Computed values

Na2Ni3O5 (space group P-1), start: HSE06
functional: G0W0@HSE06
G0W0 quasiparticle band gap with an HSE06 starting point: 0.97 eV
minimum spin-conserving direct band gap (HSE06+G0W0): 0.97 eV
spin splitting of the conduction band edge (HSE06+G0W0): 0.00 eV
valence band edge spin splitting (HSE06+G0W0): 0.00 eV